Formula  Space group  Method  Result
TlHg₂SbTe₄  R3̄m  r²SCAN+rVV10  unit cell volume (hexagonal axes, 24 atoms) 825.8 Å³
NaMn₃O₆  C2/m  DFT (PBE)  unit cell volume (20 atoms) 256.4 Å³
Au3TlPbSb2  R-3m  r2SCAN meta-GGA  unit cell volume (hexagonal axes, 21 atoms) 561.3 Å³
baddeleyite-type ScOF  -  PET-OMat-S (machine-learned potential)  unit cell volume (Z = 4) 141.4 Å³
Zn₃SeTe₂  P3m1  DFT (PBEsol)  unit cell volume 156.5 Å³; number of atoms in the cell 6
CsIF₄  I4/mcm  DFT (PBE)  unit cell volume 615.1 Å³; number of formula units Z 4
BaTbMn2O6  Cmmm  PBE+U  unit cell volume (40 atoms) 479.6 Å³
VW₂GeSi₅  I4mm  PET-OMat-S (machine-learned potential)  unit cell volume (18 atoms) 246.8 Å³; volume per atom 13.71 Å³
Ti₂AgAl₈  P4/mmm  vdW-DF3-opt2  unit cell volume 181.8 Å³; number of atoms in the cell 11
TiV  P4/nmm  r²SCAN+D3(BJ)  unit cell volume (Z = 2) 59.63 Å³
TaCu  Cmcm  BEEF-vdW  unit cell volume (Z = 4) 122.8 Å³
SrAl₂O₄  C2  r2SCAN meta-GGA  unit cell volume (28 atoms) 385.8 Å³; volume per atom 13.78 Å³
In₅As₂Sb₃  R3m  PET-MAD-S 1.6 (machine-learned potential)  unit cell volume (hexagonal axes, 30 atoms) 967.5 Å³; volume per atom 32.25 Å³
Cd₆Se₃Te₂S  Cm  Stillinger-Weber (force field)  unit cell volume 699.4 Å³; number of atoms in the cell 24
ScZnIn  P6₃mc  r2SCAN meta-GGA  unit cell volume 120.5 Å³; number of formula units Z 2; volume per atom 20.08 Å³
Ba8Ga3  C2/m  r²SCAN+rVV10  unit cell volume 922.2 Å³; number of atoms in the cell 22